First-principles data

compound	symmetry	case	functional	remark	result
ZnBeSe2	I-42d	Zn on Se's site, in the growth that favours it most	r²SCAN with HSE06 band edges	-	formation energy with Fermi level at valence band top (charge +2) 0.08 eV; formation energy with Fermi level at valence band top (charge +1) 1.49 eV; formation energy with Fermi level at valence band top (charge 0) 3.30 eV; formation energy with Fermi level at valence band top (charge -1) 5.74 eV; formation energy with Fermi level at valence band top (charge -2) 8.93 eV; formation energy with Fermi level at valence band top (charge -3) 12.62 eV
RhLaGeSi₂	I4mm	-	r²SCAN	-	mean Bader basin volume (La) 20.9 Å³; mean Bader basin volume (Rh) 21.0 Å³; mean Bader basin volume (Ge) 19.6 Å³; mean Bader basin volume (Si) 15.9 Å³
SnAgY₂	P4/mmm	-	PET-OMAD-S (machine-learned potential)	-	lowest optical phonon at the zone centre (negative if imaginary) 42.06 cm⁻¹
G-phase Al₁₂Mn	-	(001) in-plane biaxial strain of -0.75%	LAK	-	density of states within about 0.4 eV of the Fermi level 0.251 states/eV per atom
MgZr2Co2	Immm	-	r²SCAN with spin–orbit coupling	-	orbital moments (spins along b, Zr) -0.003 μB; orbital moments (spins along b, Co) 0.044 μB
Fr2UTe3O12	R-3m	-	r²SCAN	-	field gradient Vzz (Fr) -4.95 ×10²¹ V/m²; field gradient's asymmetry (Fr) 0.00; field gradient Vzz (Te) -10.8 ×10²¹ V/m²; field gradient's asymmetry (Te) 0.59
Na₂P₂S₆	P2₁/m	-	r²SCAN shifted to the HSE06 gap	-	onset of direct absorption at 1 per μm 3.25 eV; calculated onset above band gap 0.11 eV; onset of direct absorption at 10 per μm 4.05 eV; direct absorption at 589 nm 0.00 per μm; efficiency of an ideal solar cell 0.5 μm thick by direct absorption 2.4 %
ZnTmCsSe₃	Cmcm	Ba at the Cs position (BaCs), at the defect's most favorable μ limit	r²SCAN+rVV10 with HSE06 band edges	-	formation energy with Fermi level at valence band top (charge +1) -0.98 eV; formation energy with Fermi level at valence band top (charge -1) 4.49 eV
ZnGa2Al4	R-3m	-	r²SCAN	-	plasma frequency 10.14 eV; rms Fermi velocity 13.6 ×10⁵ m/s; resistivity times mean free path 6.98 ×10⁻¹⁶ Ω m²; lowest plasma frequency 10.03 eV; highest plasma frequency 10.34 eV; resistivity times mean free path along best axis 6.75 ×10⁻¹⁶ Ω m²
MoWTeSe₃	P6̄m2	for T = 600 K	r²SCAN+rVV10	-	cubic forces at classical thermal displacements percent of harmonic 18; four phonon percent of heat carrying phonons scattering 4; tunnelling percent of conductivity 0.00
zirconium molybdate	C2/m	vacancy on the O sublattice (VO), Wyck. 4i, x/a = 0.16, y/b = 0, z/c = 0.28	r²SCAN+rVV10 with HSE06 band edges	further charges may be stable	emission width at 300 K (hole capture at charge +1) 0.77 eV
GaAg₂GeSe₄	I4̄	-	r²SCAN+rVV10	-	daylight through a 10 nm film 58 %; width of hyperbolic range 0.13 eV; mean interband ε2 from 800 to 2500 nm 1.9